DFT results

We ran r2SCAN with HSE06 band edges on interstitial H in GeSi3O8 [P3221] and found that its zero phonon line (hole capture at charge -1) is 4.47 eV, its relaxation energy (hole capture at charge -1) is 2.53 eV, its emission peak if radiative (hole capture at charge -1) is 1.95 eV and its emission width at 300 K (hole capture at charge -1) is 1.01 eV.